Crystal & Space group & System & Method & Largest lasting moment of a d shell in the paramagnet [μB] & Largest instantaneous moment of a d shell [μB] & Mass enhancement of the quasiparticles \\
\hline
Al2Ir2FeMnNb2 & P-4m2, tetragonal & - & PBEsol+DMFT & 1.045 & 1.899 & 2.505 \\
VMoCr2N4 & P-6m2, hexagonal & P-6m2 configuration, 18% heteroatomic pairs & PBEsol+DMFT & 0.624 & 1.980 & 1.660 \\